DFT results

formula & space group & theory & remark & magnetic moment [μB/formula unit] \\
\hline
Mn$_2$MoO$_6$ & C2/m & r²SCAN+U & - & 0.00 \\
Ca$_3$ZrO$_5$ & C2/m & r²SCAN+rVV10 & - & 0.00 \\
Li$_3$Co$_2$Mn$_3$O$_8$ & Fmm2 & r²SCAN+U & - & 8.0 \\
rock-salt ScSb & Fm-3m & r2SCAN meta-GGA & - & 0.00 \\
MnBeTe$_2$ & Cm & revTPSS & not the ground state & 5.00 \\
CuGaGe$_2$P$_4$ & I$\bar{4}$2m & r²SCAN+rVV10 & - & 0.00 \\
Cu$_2$Ga$_3$ & P$\bar{3}$m1 & r2SCAN meta-GGA & - & 0.00 \\
AmP & Fm-3m & HSE06 hybrid DFT & - & 6.00 \\
corundum-type vanadium trioxide & R$\bar{3}$c & r2SCAN meta-GGA & - & 0.00 \\
Cu$_2$SiTe$_3$ & Imm2 & r2SCAN meta-GGA & - & 0.00 \\
CoRh$_2$Ge$_4$ & C2/m & r2SCAN meta-GGA & - & 0.00 \\
Rb4CuO4 & Cm & r2SCAN meta-GGA & - & 1.00 \\